First-principles data

Calculations on triclinic KHg2AuBr8 (space group P-1, No. 2) with r2SCAN+rVV10 yield an EFG V_zz (K) of -2.52 ×10²¹ V/m², a (V_xx − V_yy)/V_zz at the K site of 0.24, a magnitude of the K quadrupole coupling constant of 3.68 MHz and a K NQR frequency ν_NQR (highest line) of 1.86 MHz. With r2SCAN+rVV10, we obtain for monoclinic Na2PmErTe4 (space group P2/m, No. 10) a heat of formation of -1.56 eV atom⁻¹. With r²SCAN, we obtain for rhombohedral NaLi4Pa3Se8 (space group R-3m, No. 166) a shortest Li–Se distance of 2.81 angstrom, a shortest Pa–Se distance of 2.87 angstrom and a shortest Na–Se distance of 2.94 angstrom. With r2SCAN+rVV10 with dielectric-dependent hybrid r2SCAN band edges, we obtain for the tetragonal Ga2AsP (112) [zincblende (110)]/tetragonal ZnSnP2 (110) interface, lattice match 3 (remark: not checked against measurements) a barrier height for holes going from Ga2AsP to ZnSnP2 of 0.11 eV and a barrier height for electrons going from ZnSnP2 to Ga2AsP of 0.18 eV.